r²SCAN+rVV10 gives BaSrMgSbP (Cmc21) an elastic tensor component C44 of 16.6 GPa, an elastic tensor component C55 of 33.5 GPa and an elastic tensor component C66 of 34.5 GPa.